Computed values

We ran hybrid DFT (HSE06) on MoBrCl3 (space group No. 12) and found that its calculated band gap E_g is 0.81 eV.

When CuGa3As2Te2 (space group No. 5) is calculated with r2SCAN+rVV10, the volume is 24.8 Å^3/atom.